Task: estimate the r2SCAN+rVV10 result for Nb7S12F (P31m).
Answer: density 3.98 g/cc, formation energy with respect to competing phases 32 meV/atom, cohesive energy 5.65 eV per atom and N(EF) 0.33 per eV per atom

Q: What does a learned potential give for amorphous Si22.5Al15.7O48.2N13.6?
A: The density is 2.655 g/cc, the number density n is 79.265 atoms/nm³ and the mean coordination number (CN) of cations is 4.094.

Q: What does DFT-r2SCAN give for amorphous iron-cobalt-chromium-boron (39 at.% Fe, 31 at.% Co, 10 at.% Cr and 20 at.% B) (remark: a learned potential made the glass)?
A: The density is 7.58 g/cc.

Q: What does DFT-r2SCAN give for hexagonal FeNbGe (P-62m)?
A: The density is 8.36 g/cc, the formation energy with respect to competing phases is 19 meV/atom, the cohesive energy is 5.34 eV per atom and the N(EF) is 0.52 per eV per atom.

Q: What does r2SCAN+rVV10 give for rhombohedral Sn8Hg (R-3m)?
A: The density is 5.85 g/cc, the formation energy with respect to competing phases is 57 meV/atom, the cohesive energy is 3.11 eV per atom and the N(EF) is 0.02 per eV per atom.

Q: What does DFT-r2SCAN give for rhombohedral Ni3CoSc2 (R-3m)?
A: The density is 6.67 g/cc.

Task: estimate the r2SCAN+U result for triclinic CrMn7La2Ca6O24 (P-1).
Answer: density 5.16 g/cc

Q: What does DFT-r2SCAN give for Mg4Sn3GeN8 (P1)?
A: The density is 4.958 g/cc, the nearest-neighbor distance averaged over all atoms is 2.005 Å, the a-axis length is 5.394 Å, the lattice constant b is 5.811 Å, the c is 6.818 Å and the average distance d_avg from Ge to the 4 nearest atoms is 1.882 Å.

Task: estimate the r2SCAN+rVV10 result for trigonal BiYAsCl3 (P-3).
Answer: density 4.24 g/cc, formation energy with respect to competing phases 74 meV/atom and cohesive energy 4.06 eV per atom

Q: What does r2SCAN+rVV10 give for amorphous Sn-Ga-In-Zn-O (cation ratio Sn:Ga:In:Zn = 57:20:17:6) (remark: a learned potential made the glass)?
A: The density is 6.441 g/cc, the modulus of elasticity is 135.374 GPa, the cation coordination number (mean) is 5.579, the average bond distance is 2.055 Å and the formation energy is -1.803 eV per atom.

Task: estimate the r2SCAN+rVV10 result for amorphous Ta-Zr-Si-O (cation ratio Ta:Zr:Si = 66:22:12) (remark: a learned potential made the glass).
Answer: density 6.507 g/cc, modulus of elasticity 87.156 GPa, cation coordination number (mean) 5.549, average bond distance 1.965 Å and formation energy -3.130 eV per atom

Q: What does DFT-r2SCAN give for tetragonal HfRb2FBr5 (I4mm)?
A: The density is 4.240 g/cc, the nearest-neighbor distance averaged over all atoms is 2.717 Å, the a-axis length is 7.633 Å, the c is 10.32 Å and the average distance from the F site to its first coordination shell is 1.930 Å.

Task: estimate the r2SCAN+rVV10 result for amorphous germanium-arsenic-tellurium-sulfur (7 at.% Ge, 7 at.% As, 63 at.% Te and 23 at.% S) (remark: a learned potential made the glass; the alloy has partly unmixed).
Answer: density 4.92 g/cc

Task: estimate the r2SCAN+rVV10 result for amorphous Si17Te70Se13 (remark: a learned potential made the glass).
Answer: density 4.90 g/cc

Q: What does r2SCAN+U give for LiCu2FeAl2O6 (R-3m)?
A: The density is 4.84 g/cc and the formation energy with respect to competing phases is 32 meV/atom.

Q: What does r2SCAN+rVV10 give for amorphous Si-Ge-Mg-O (cation ratio Si:Ge:Mg = 56:24:20) (remark: a learned potential made the glass)?
A: The density is 2.88 g/cc.

Task: estimate the r2SCAN+rVV10 result for amorphous Si35.7Ca6.8O16.1N41.4 (remark: a learned potential made the glass).
Answer: density 2.879 g/cc, modulus of elasticity 166.007 GPa, cation coordination number (mean) 4.337, average bond distance 1.898 Å and formation energy -1.641 eV per atom

Q: What does DFT-r2SCAN give for rhombohedral ScNaS2 (R-3m)?
A: The density is 2.73 g/cc, the formation energy with respect to competing phases is -168 meV/atom and the cohesive energy is 4.77 eV per atom.

Task: estimate the DFT-r2SCAN result for trigonal Ni2CoFe3 (P-3m1).
Answer: density 8.33 g/cc, formation energy with respect to competing phases 110 meV/atom, cohesive energy 4.70 eV per atom and N(EF) 1.17 per eV per atom

Q: What does DFT-r2SCAN give for orthorhombic YbF3 (Pnma)?
A: The density is 8.08 g/cc.
Experiment gives it a density of 8.2 g/cm³ (293 K).

Q: What does DFT-r2SCAN give for Rb2KZrTeBrF4 (I4mm)?
A: The density is 3.45 g/cc, the formation energy with respect to competing phases is 34 meV/atom and the cohesive energy is 4.34 eV per atom.

Task: estimate the DFT-r2SCAN result for monoclinic Ga4Fe3 (C2/m).
Answer: density 7.73 g/cc, formation energy with respect to competing phases -1 meV/atom, cohesive energy 3.73 eV per atom and N(EF) 0.35 per eV per atom
In the lab, it shows a density of 7.58 g/cm³ (Ga4Fe3 type, monoclinic, direct density measurement).

Task: estimate the DFT-r2SCAN result for cubic Ni16V6Si7 (Fm-3m).
Answer: density 7.20 g/cc, formation energy with respect to competing phases -19 meV/atom, cohesive energy 5.16 eV per atom and N(EF) 0.64 per eV per atom

Q: What does r2SCAN+U give for rhombohedral WMn3O6 (R3)?
A: The density is 6.41 g/cc and the formation energy with respect to competing phases is 9 meV/atom.